First-principles data

r2SCAN50 run on Cs2Rb2TeSe (space group C2/c), Imma order finished: theoretical electronic band gap = 4.80 eV
GW (G0W0 from r2SCAN) run on SnSi4C5 (space group P3m1) finished: theoretical electronic band gap = 1.58 eV
DFT (r2SCAN) run on Pd2Cu4Au3 (space group C2/m, #12) finished: real permittivity ε′ at 633 nm = -8.5, dielectric loss factor ε″ at 633 nm wavelength = 15
DFT (r2SCAN) run on Sr2PtInO6 (space group P21/c, #14) finished: rms atomic displacement of strontium per Cartesian direction at 298 K = 0.087 angstrom, rms atomic displacement of platinum per Cartesian direction at 298 K = 0.054 angstrom, rms atomic displacement of indium per Cartesian direction at 298 K = 0.064 angstrom, rms atomic displacement of oxygen per Cartesian direction at 298 K = 0.093 angstrom
DFT (r2SCAN) run on RbCdFe2Br8 (space group C2/m) finished: mean-field estimate of the ordering temperature = 28 K, θ_CW = 28 K
r2SCAN+D4 run on ScOBr (space group P4/nmm) finished: bulk modulus K = 42 GPa
DFT (r2SCAN) run on Pu2MgGe2 (space group P4/mbm, #127) finished: Ge 4p electron count per atom (filled states) = 2.9, Ge 4p-band center vs. E_F (occupied states) = -2.29 eV
DFT (r2SCAN) run on (110)-oriented NiCuAl2 surface (space group Fm-3m, #225), slab thickness = 10.3 Å finished: average DOS within approximately ±0.2 eV of the Fermi level = 0.360 states/eV per atom
DFT (r2SCAN) run on LaZr2F11 (space group Ibam, #72) finished: La 5d electron count per atom (filled states) = 0.8, DOS-weighted average of E − E_VBM over occupied La 5d states = -2.21 eV, La 4f electron count per atom (filled states) = 0.2, DOS-weighted average of E − E_VBM over occupied La 4f states = -1.45 eV, Zr 4d electron count per atom (filled states) = 1.4, DOS-weighted average of E − E_VBM over occupied Zr 4d states = -2.78 eV
r2SCAN+rVV10 run on Y7FeI12 (space group R-3) finished: E_above_hull = 0.0 meV atom⁻¹, E_coh = 4.00 eV/atom, ρ_calc = 5.02 g/cm3, spin-orbit-corrected formation energy per atom = -1.347 eV/atom
DFT (r2SCAN) run on Mg2NiRuSb2 (space group Ibam, #72) finished: σ_abs/V for a small spherical nanoparticle in water at λ = 400–700 nm = 13 μm²/μm³, σ_abs/V for a small spherical nanoparticle in water at λ = 700–1350 nm = 9.4 μm²/μm³
DFT (r2SCAN) run on lithium dihydrogen arsenate (LiH2AsO4) (space group Pna21, #33) finished: high-frequency dielectric constant ε_∞ = 2.40, ε_ion = 2.72, index of refraction (n) = 1.55, linear birefringence = 0.029, electronic zero-frequency reflectivity R(0) = 0.047, electronic polarizability volume = 6.86 Å³ per formula unit
r2SCAN+rVV10 run on amorphous Si37O40.9N22 (remark: a learned potential made the glass; this method failed its lab check; its conductivities tend to be low) finished: Allen-Feldman thermal conductivity at 300 K = 1.03 W/mK, thermal diffusivity D at T = 300 K = 0.560 mm²/s
DFT (r2SCAN) run on Ba2Ga7Ge (space group P-4m2, #115) finished: elastic stiffness C11 = 82.8 GPa, elastic stiffness C12 = 44.9 GPa, elastic stiffness C13 = 34.2 GPa, elastic stiffness C33 = 97.3 GPa, elastic stiffness C44 = 50.4 GPa, elastic stiffness C66 = 37.2 GPa
hybrid DFT (HSE06) run on NaAgAl2F8 (space group P21/m, #11) finished: magnetization M = 0.00 Bohr magnetons per atom
hybrid DFT (HSE06) run on monoclinic zirconium(IV) oxide (space group P21/c, #14), substitutional N on the O site next to substitutional La on the Zr site (remark: the host may rearrange around La_Zr–N_O(+6); La_Zr–N_O(+6) may not be converged; the host may rearrange around La_Zr–N_O(+5); La_Zr–N_O(+5) may not be converged) finished: ε(5+/6+) − E_v = 0.24 eV, E_c − ε(5+/6+) = 4.97 eV